{"formula": "monoclinic cesium terbium erbium sulfide Cs3TbEr2S6", "sg": "C2/m", "xc": "r2SCAN+rVV10", "Er–S nearest-neighbor distance [Å]": 2.74, "Tb–S nearest-neighbor distance [Å]": 2.77, "Cs–S nearest-neighbor distance [Å]": 3.44}
{"formula": "monoclinic zirconia", "case": "scandium-tantalum pair (Sc_Zr–Ta_Zr)", "xc": "HSE06 hybrid DFT", "pairing energy (E_F = E_v + E_g/2, positive means attraction) [eV]": 0.24, "pairing energy (n-type limit, E_F = E_c, positive means attraction) [eV]": 0.04, "pairing energy (neutral pair from neutral constituents, positive means attraction) [eV]": 4.23}